DFT results

HfO2 (space group Pca21), Mg on Hf's site next to Si on Hf's site by hybrid DFT (HSE06) (remark: the host may rearrange around Mg_Hf–Si_Hf(0); shallow levels aren't counted) -> highest stable charge 0 e